RbNa3Li12Si4O16 in I4/m; r²SCAN; vib. free energy (50 K): 80 meV atom⁻¹; vib. free energy (100 K): 79 meV atom⁻¹; vib. free energy (200 K): 73 meV atom⁻¹; vib. free energy (298 K): 59 meV atom⁻¹; vib. free energy (600 K): -14 meV atom⁻¹; vib. free energy (1000 K): -165 meV atom⁻¹
CuMg2AlSe4 in I-42m; r²SCAN; vib. free energy (50 K): 34 meV atom⁻¹; vib. free energy (100 K): 30 meV atom⁻¹; vib. free energy (200 K): 11 meV atom⁻¹; vib. free energy (298 K): -18 meV atom⁻¹; vib. free energy (600 K): -150 meV atom⁻¹; vib. free energy (1000 K): -385 meV atom⁻¹
AgPb2Br5 in C2/c; r²SCAN+rVV10; vib. free energy (50 K): 12 meV atom⁻¹; vib. free energy (100 K): 1 meV atom⁻¹; vib. free energy (200 K): -36 meV atom⁻¹; vib. free energy (298 K): -85 meV atom⁻¹; vib. free energy (600 K): -280 meV atom⁻¹; vib. free energy (1000 K): -599 meV atom⁻¹
NaNb3O8 in Pmmn; r²SCAN; vib. free energy (50 K): 68 meV atom⁻¹; vib. free energy (100 K): 66 meV atom⁻¹; vib. free energy (200 K): 57 meV atom⁻¹; vib. free energy (298 K): 39 meV atom⁻¹; vib. free energy (600 K): -49 meV atom⁻¹; vib. free energy (1000 K): -222 meV atom⁻¹
α-B; r²SCAN; vib. free energy (50 K): 133 meV atom⁻¹; vib. free energy (100 K): 133 meV atom⁻¹; vib. free energy (200 K): 131 meV atom⁻¹; vib. free energy (298 K): 128 meV atom⁻¹; vib. free energy (600 K): 94 meV atom⁻¹; vib. free energy (1000 K): 3 meV atom⁻¹
CaY2S4 in Fd-3m; r²SCAN+rVV10; vib. free energy (50 K): 36 meV atom⁻¹; vib. free energy (100 K): 33 meV atom⁻¹; vib. free energy (200 K): 17 meV atom⁻¹; vib. free energy (298 K): -10 meV atom⁻¹; vib. free energy (600 K): -134 meV atom⁻¹; vib. free energy (1000 K): -357 meV atom⁻¹
Cs3Fe2Br9 in P63/mmc; r²SCAN+U+rVV10; vib. free energy (50 K): 17 meV atom⁻¹; vib. free energy (100 K): 8 meV atom⁻¹; vib. free energy (200 K): -25 meV atom⁻¹; vib. free energy (298 K): -69 meV atom⁻¹; vib. free energy (600 K): -248 meV atom⁻¹; vib. free energy (1000 K): -546 meV atom⁻¹
Ti3AlC4 in Pm-3m; r²SCAN; vib. free energy (50 K): 79 meV atom⁻¹; vib. free energy (100 K): 78 meV atom⁻¹; vib. free energy (200 K): 74 meV atom⁻¹; vib. free energy (298 K): 63 meV atom⁻¹; vib. free energy (600 K): -4 meV atom⁻¹; vib. free energy (1000 K): -146 meV atom⁻¹